Simulation summary

Formula	Symmetry	System	Functional	Remark	Result
orthorhombic WMo$_5$	No. 65	-	r2SCAN	-	absorption of a small sphere in water (400 to 700 nm) 9.0 μm²/μm³; absorption of a small sphere in water (700 to 1350 nm) 4.7 μm²/μm³
cubic CaLaPdGa	No. 216	-	PBEsol	-	volume 23.5 Å³ per atom
rhombohedral SrPdBi$_2$O$_6$	No. 146	Ag incorporated on the Pd sublattice (Ag$_\text{Pd}$), 1 of 4 replaced	r2SCAN	-	mean distance from the doped site to its 6 nearest neighbours 2.575 Å
trigonal TlCrVCl$_6$	No. 163	-	r²SCAN+U+rVV10	-	energy above hull 35 meV/atom; density 3.61 g/cm³; formation energy with spin-orbit coupling -1.398 eV/atom
hexagonal Sr$_3$AsP$_2$	No. 189	-	r2SCAN	-	lattice thermal conductivity along a at 300 K by the Boltzmann equation in r2SCAN 3.65 W/(m K); lattice thermal conductivity along b at 300 K by the Boltzmann equation in r2SCAN 3.65 W/(m K); lattice thermal conductivity along c at 300 K by the Boltzmann equation in r2SCAN 3.80 W/(m K); free path beyond which half of the heat is carried at 300 K by the Boltzmann equation in r2SCAN 35.8 nm; mean lattice thermal conductivity with one isotope of each element at 300 K by the Boltzmann equation in r2SCAN 3.71 W/(m K); share of the heat-carrying phonons' scattering that is by four-phonon collisions at 300 K by the Boltzmann equation in r2SCAN 5.9 %
Fm-3m Pt(100) on Fm-3m SrS(100)	-	-	r²SCAN+rVV10 with HSE06 band edges	this method failed a lab check: a barrier's change between two metals on one substrate	electron barrier 1.56 eV; hole barrier 1.85 eV
monoclinic Si$_5$Ge$_3$C$_2$	No. 8	P = 9 GPa	PBEsol	-	density of states within about 0.2 eV of the Fermi level 0.100 states/eV per atom
Mg2SeS	R-3m	electrons	r²SCAN + SOC	-	highest power factor over relaxation time (300 K) 7.4 ×10¹⁰ W/(m K² s); highest power factor over relaxation time (600 K) 21 ×10¹⁰ W/(m K² s); highest power factor over relaxation time (900 K) 37 ×10¹⁰ W/(m K² s)